Calculated properties

- W2AsTe4 (P-3m1): r2SCAN+rVV10 shear elastic modulus 31 GPa, modulus of elasticity 72 GPa
- MnAlSi (I4mm, No. 107): r2SCAN + SOC (remark: The undoped crystal's own electrons and holes change the coefficient by 10 μV/K or more up to 10¹⁸ per cm³ at 600 K and up to 10¹⁹ at 900 K, and the second set's often at heavier doping and lower temperature too. Those values, of which some even have their sign reversed, hang on the gap, and on giving electrons and holes the same relaxation time. HSE06 gives these bands a gap of 2.00 eV) undoped Seebeck coefficient at 600 K -80 uV/K, undoped Seebeck coefficient at 900 K -108 uV/K
- RbSbOSe (Cc, No. 9): r2SCAN+rVV10 nearest-neighbour Sb–O distance 2.00 Å, nearest-neighbour Sb–Se distance 2.57 Å, nearest-neighbour Rb–O distance 2.83 Å
- Cs2V5O13 (I4mm, No. 107): r2SCAN+U shear elastic modulus 17 GPa, modulus of elasticity 39 GPa
- Tl2OsCl6 (C2/m, No. 12): r2SCAN+rVV10 energy above hull (E_hull) 27 meV/atom, cohesive energy of the solid 3.33 eV atom⁻¹, density 5.92 g/cc, formation energy with SOC -0.944 eV atom⁻¹
- Y2NiAl8 (P4/mmm, No. 123): r2SCAN ΔHf -0.47 eV atom⁻¹
- Sc5Ni2Cu (I4/mcm): r2SCAN (remark: elastically unstable) density 4.54 g/cc
- LaSF (P-6m2): r2SCAN energy above hull (E_hull) 70 meV/atom, cohesive energy of the solid 5.98 eV atom⁻¹, density 5.28 g/cc [measured: LaSF (tetragonal PbFCl type, P4/nmm): density = 5.581 g/cm³ (X-ray density)]
- rock-salt SnTe: AM05 ΔHf -0.28 eV atom⁻¹ [measured: formation enthalpy = -61.3 kJ/mol (298 K)]
- Cu2As (P4/nmm): r2SCAN unscreened Drude ħω_p 6.31 eV, minimum Drude plasma frequency over polarization directions 5.36 eV, lowest-energy plasmon 2.09 eV, width of the transparency window above the plasmon 0.00 eV, Q_LSP (−ε′/ε″) at 633 nm 0.16, solar absorptance of an opaque sample 38 %
- wurtzite BeO, complex formed by substitutional Li on the Be site and a vacant Be site (LiBe–VBe): r2SCAN (remark: Li_Be–v_Be can rearrange into a lower defect) acceptor level (0/-) above Ev 0.95 eV, double acceptor level (-/2-) above Ev 1.72 eV, triple acceptor level (2-/3-) above Ev 2.65 eV
- SrCa4Au5 (P4/mmm, No. 123): r2SCAN optical absorption per unit volume of a small spherical particle in water between 400 and 700 nm 37 μm²/μm³, optical absorption per unit volume of a small spherical particle in water between 700 and 1350 nm 5.9 μm²/μm³